Simulation summary

* Zr3N2O3 in Cmc21, +0.75% biaxial strain in the (001) plane: DFT-PBEsol longest Zr bond length in the first coordination shell 2.469 Å, out-of-plane strain normal to (001) -0.562 %